Calculated properties

Within DFT (r2SCAN), tetragonal CdPbZr6 (P4/mmm) (superlattice period 1 + 1) is found to have a calculated band gap of 0.00 eV.

Within r2SCAN+U, double perovskite Ba2MnWO6 is found to have an absolute local spin moment on Mn including SOC of 4.24 μB.